First-principles data

Q: What does PBE0 give for CuMn₂Ti₂O₆(OH)₄ [P2₁/c]?
A: The largest atomic moment is 3.27 μB, the magnetisation is 0.00 T and the lead of parallel spins over the best other order is -10 meV per magnetic atom.

Task: estimate the r²SCAN+U result for NaMn₄O₈ [P4₁] (remark: the magnetic order is undecided).
Answer: largest atomic moment 3.21 μB and magnetisation 1.08 T

Q: What does r²SCAN+U give for MnGeCl₄ [Fdd2]?
A: The largest atomic moment is 4.50 μB, the magnetisation is 0.00 T and the lead of parallel spins over the best other order is -15 meV per magnetic atom.

Q: What does DFT-r2SCAN give for Li₃OsO₄ [P2₁/c]?
A: The largest atomic moment is 1.19 μB, the magnetisation is 0.00 T and the lead of parallel spins over the best other order is -159 meV per magnetic atom.